Ag2Al2TeS3 (space group C2, No. 5) / r2SCAN / heat capacity C_v at 50 K 65.6 J/(mol K) / heat capacity C_v at 100 K 112.0 J/(mol K) / heat capacity C_v at 200 K 160.8 J/(mol K) / heat capacity C_v at 298 K 179.2 J/(mol K) / heat capacity C_v at 600 K 193.6 J/(mol K) / heat capacity C_v at 1000 K 197.6 J/(mol K)
Sc3Hf5N8 (space group R-3m, No. 166) / r2SCAN / heat capacity C_v at 50 K 43 J/(mol K) / heat capacity C_v at 100 K 123 J/(mol K) / heat capacity C_v at 200 K 243 J/(mol K) / heat capacity C_v at 298 K 309 J/(mol K) / heat capacity C_v at 600 K 373 J/(mol K) / heat capacity C_v at 1000 K 389 J/(mol K)
6H-Ba3SrTa2O9 / r2SCAN / heat capacity C_v at 50 K 90 J/(mol K) / heat capacity C_v at 100 K 172 J/(mol K) / heat capacity C_v at 200 K 262 J/(mol K) / heat capacity C_v at 298 K 308 J/(mol K) / heat capacity C_v at 600 K 352 J/(mol K) / heat capacity C_v at 1000 K 366 J/(mol K)
YGaTeO6 (space group P-31c, No. 163) / r2SCAN / heat capacity C_v at 50 K 20.7 J/(mol K) / heat capacity C_v at 100 K 61.2 J/(mol K) / heat capacity C_v at 200 K 126.9 J/(mol K) / heat capacity C_v at 298 K 164.7 J/(mol K) / heat capacity C_v at 600 K 206.1 J/(mol K) / heat capacity C_v at 1000 K 216.9 J/(mol K)